DFT results

Q: What does LDA give for Ba2ZrTaO6 (#225)?
A: The conventional cell volume (Z = 4) is 551.0 Å³.

Task: estimate the r2SCAN+rVV10 result for Cs2K8U5O20 (#12).
Answer: volume of the unit cell (70 atoms) 1261 Å³ and volume per atom 18.02 Å³

Q: What does PBEsol give for NaAgS (#129)?
A: The cell volume (Z = 2) is 114.8 Å³.

Q: What does r2SCAN+U give for Co5O6 (#12)?
A: The volume of the unit cell is 222.2 Å³, the number of formula units Z is 2 and the volume per atom is 10.10 Å³.

Q: What does PBEsol give for MnAlO3 (#148) (remark: not the ground state)?
A: The unit cell volume (hexagonal axes) is 282.4 Å³, the number of formula units Z is 6 and the volume per atom is 9.414 Å³.

Task: estimate the r2SCAN+rVV10 result for FeRu5Si4 (P4/mmm) (remark: not the ground state).
Answer: unit-cell volume (10 atoms) 124.4 Å³ and volume per atom 12.44 Å³

Q: What does r2SCAN+rVV10 give for YHg2 (#191)?
A: The cell volume V is 70.11 Å³ and the number of formula units Z is 1.

Q: What does r2SCAN give for HfZrGe2O8 (#21)?
A: The conventional cell volume is 295.7 Å³, the number of atoms in the cell is 24 and the volume per atom is 12.32 Å³.

Q: What does r2SCAN+rVV10 give for C3H5F5N2O2V2 (P21)?
A: The volume of the conventional unit cell is 776.7 Å³, the number of atoms in the cell is 76 and the volume per atom is 10.22 Å³.

Task: estimate the PBE result for Ca2Ni7ZnP3 (I-4m2).
Answer: volume of the conventional unit cell 362.7 Å³ and number of atoms in the cell 26

Task: estimate the r2SCAN result for Sr3Hf2ZrO9 (#123).
Answer: unit cell volume 209.8 Å³, number of formula units Z 1 and volume per atom 13.99 Å³

Task: estimate the PET-OMat-S (machine-learned potential) result for MnFePtNi5 (#38).
Answer: unit-cell volume (16 atoms) 189.9 Å³

Task: estimate the PBEsol result for ZrAuIn (#216).
Answer: volume of the unit cell 264.6 Å³ and number of atoms in the cell 12

Task: estimate the PET-OMat-S (machine-learned potential) result for Li3Al2 (R-3m).
Answer: cell volume V (hexagonal axes, Z = 3) 241.5 Å³ and volume per atom 16.10 Å³

Q: What does HSE06 give for MgSc2C (#166)?
A: The unit-cell volume (hexagonal axes, 12 atoms) is 230.7 Å³.

Task: estimate the PBEsol result for CsTlTeSe4 (#8).
Answer: conventional cell volume (14 atoms) 437.9 Å³